Calculated properties

* BC8 Ge: PET-OMat-S (machine-learned potential) conventional cell volume (16 atoms) 348.8 Å³
* As2 Br1 Cl1 Hg3 in P1, #1: r2SCAN+D3(BJ)-ATM+SOC volume of the conventional unit cell 206.5 Å³, number of formula units Z 1